* Ba₂GeTeSe₅ (space group Cmc2₁): r²SCAN+rVV10 computed band gap 0.0 eV
* Cs₄Co₃F₁₀ (space group P-1): r²SCAN+U formation enthalpy -2.7 eV atom⁻¹
* HfZr2AlN (space group Cmcm): r2SCAN meta-GGA mean atomic volume 17 Å3/atom
* inverse spinel nickel aluminate (space group P4₁22), for T = 300 K: r²SCAN+U frequency at which the normalised accumulated lattice thermal conductivity for 100 nm crystallites reaches 50% 131 cm^-1, frequency at which the normalised accumulated lattice thermal conductivity for 100 nm crystallites reaches 90% 316 cm^-1
* olivine-type calcium thiosilicate, neutral vacant Si site (Va_Si), Si-rich limit: r2SCAN meta-GGA E_form 5.4 eV
* Cr₃Ga (space group P4/mmm): r2SCAN meta-GGA largest atom-resolved magnetic moment 2.76 μ_B, saturation magnetization 0.64 T, unsigned degree of spin polarisation at E_F 67 %
* Ba₂PtAu (space group Amm2): DFT (PBEsol) (remark: without LO-TO splitting) highest phonon wavenumber at q = 0 (without LO–TO splitting) 109 cm^-1
* 2H-WS2 (space group P63/mmc), +2.4% shear strain between [1-100] and [0001]: rMGGAC computed direct band gap 2.072 eV; vs lab value: unstrained WS2 (P63/mmc): smallest direct gap = 2.0 eV (300 K, A exciton transition energy, exciton binding not added)
* InAs₃O₉ (space group Cc): HSE06 hybrid DFT computed minimum direct band gap 4.54 eV, computed SOC-corrected band gap 4.54 eV
* RbReH₂Cl₈ (space group P-1): r²SCAN+rVV10 electron band mass 3.10 mₑ
* Rb₃TlO₃ (space group P2₁/c): r2SCAN meta-GGA electron effective mass along b 0.47 mₑ, m_e* at 3° from [101] 0.49 mₑ, m_e* at 25° from [10−1] 0.52 mₑ
* Ti₂AgC (space group P6₃/mmc): r2SCAN meta-GGA stiffness coefficient c11 279 GPa, stiffness coefficient c12 86.2 GPa, stiffness coefficient c13 59.1 GPa, stiffness coefficient c33 232 GPa, stiffness coefficient c44 34.7 GPa
* CsCeCuS₃ (space group Cmcm): r²SCAN+rVV10 (remark: without LO-TO splitting) highest phonon wavenumber at q = 0 (without LO–TO splitting) 328 cm^-1
* CsMgMoCl₆ (space group P312): r²SCAN+U+rVV10 net magnetic moment μ 0.3 Bohr magnetons per atom
* BaAl₂ZrO₆ (space group I-42m): MACE-MPA-0 (machine-learned potential) (remark: without LO-TO splitting) highest phonon wavenumber at q = 0 (without LO–TO splitting) 667 cm^-1
* Cs₃Rb₃NiF₈ (space group R-3m): r²SCAN+U computed band gap 4.1 eV
* Fm-3m BaTe(100) grown on P4/ncc Sr₃SiO₅(100): r²SCAN+rVV10 with HSE06 band edges valence band discontinuity ΔE_v (positive if higher in BaTe) 2.21 eV, conduction band discontinuity ΔE_c (positive if higher in BaTe) -1.36 eV
* AgInS2 (space group R-3m): r2SCAN meta-GGA single-axis rms displacement u_rms (Ag, 0 K) 0.052 Å, single-axis rms displacement u_rms (In, 0 K) 0.040 Å, single-axis rms displacement u_rms (S, 0 K) 0.055 Å
* Al₀.₈Si₀.₂O₁.₃₇N₀.₁₅/GaN gate stack: dielectric-dependent PBE0 (remark: a learned potential made the glass) computed E_g,ins 7.02 eV
* Ti₂RhCu₂Ge₂Si₂ (space group P4mm): r2SCAN meta-GGA calculated density 6.74 g/cm3, decomposition energy ΔE_d (compound minus competing phases) 114 meV/atom, energy of cohesion 4.84 eV atom⁻¹, density of states at the Fermi level 0.59 per eV per atom
* RhAl3 (space group Pm-3n): SevenNet-0 (machine-learned potential) lowest optical-branch frequency at the BZ center (negative for an imaginary mode) 108.5 cm^-1
* Ti3NbRh2 (space group P4/mmm): r2SCAN meta-GGA mean atomic volume 16 Å3/atom
* Rb₃NiO₂, slab cut parallel to the (100) plane, thickness ~9 Å, Cs replacing the outermost Rb atoms: HISS largest single-site spin moment (m_max) 0.939 μ_B
* Tl₃SbS₃ (space group R3m): r²SCAN and r²SCAN+rVV10 clamped-ion dielectric permittivity ε(∞) 9.09, ε_0 − ε_∞ 12.7, optical refractive index 3.01, refractive index anisotropy (Δn) 0.231, sub-gap reflectivity R 0.252, electronic dipole polarizability 33.7 Å³ per formula unit
* K₂HoWO₄(PO₄) (space group Ibca): r²SCAN shifted to the HSE06 gap long-wavelength index of refraction 1.70, clamped-ion dielectric permittivity ε(∞) 2.87, real refractive index (589 nm) 1.72, static electronic birefringence 0.031, birefringence Δn at 589 nm 0.033, Abbe number (ν_d) 51
* I-42d CdSnP₂(101) grown on I-42d CdSiAs₂(101): r²SCAN+rVV10 with HSE06 band edges (remark: not checked against measurements) valence band discontinuity ΔE_v (positive if higher in CdSnP₂) -0.18 eV, conduction band discontinuity ΔE_c (positive if higher in CdSnP₂) -0.43 eV
* Mn₅(SO₄)(OH)₈ (space group P-1): r²SCAN+U shifted to the HSE06 gap absorption threshold for vertical transitions at α = 1 μm⁻¹ 4.67 eV, computed onset energy in excess of the band gap E_g 0.99 eV, absorption threshold for vertical transitions at α = 10 μm⁻¹ 5.95 eV, 589 nm absorption coefficient due to k-conserving transitions 0.00 per μm, ideal PCE at 0.5 μm absorber thickness (direct transitions only) 0.0 %
* In₃Ga₂AlP₆ (space group Pm), neutral vacant In site (Va_In) (site 3 of 3), simulation box of 24 atoms: DFT-LDA (remark: doubtful: the moment doesn't fit the electron count, so bands are partly filled on this k-mesh) cell spin magnetic moment 0.844 μ_B, largest single-site spin moment (m_max) 0.343 μ_B
* Tl₃PaV₂Se₆ (space group C2/m): r²SCAN+rVV10 effective mass of holes along c* 5.2 mₑ, hole effective mass along [010] 8.5 mₑ, a-axis hole mass m_h,a 18 mₑ
* Ag3AsSe4 (space group Pmn21): r2SCAN meta-GGA relative mass taken up as O₂ in the first step 1.1 %
* PbN₂Cl₂ (space group C2/m): r²SCAN+rVV10 formation enthalpy -0.8 eV atom⁻¹
* Ti₅Bi (space group P-62m): r2SCAN meta-GGA ρ × λ (worst axis) 28.7 ×10⁻¹⁶ Ω m², transport spin polarization P_t 4 %